Simulation summary

Cl6GaSc (C2) was studied in PET-MAD-S 1.6+D3(BJ) (machine-learned potential), where its softest optical mode frequency at q = 0 (negative if unstable) equals 90.09 cm-1.
Ba2AuSb (P4/mmm) was studied in PBEsol, where its softest optical mode frequency at q = 0 (negative if unstable) equals 20.13 cm-1, its 300 K lattice-scattering resistivity in the basal plane equals 121.6 micro-ohm cm, its e-ph resistivity at 300 K (I ∥ c) equals 37.90 micro-ohm cm, its electron-phonon interaction constant lambda equals 0.431 and its average distance an electron travels between collisions at 300 K equals 5.654 nm.
Cd6FNSiSn (F-43m) was studied in LDA, where its softest optical mode frequency at q = 0 (negative if unstable) equals -78.12 cm-1.
delafossite silver indium oxide (under uniaxial strain of -3% in the [11-20] direction, other dimensions fixed) was studied in HSE06, where its softest optical mode frequency at q = 0 (negative if unstable) equals 79.21 cm-1.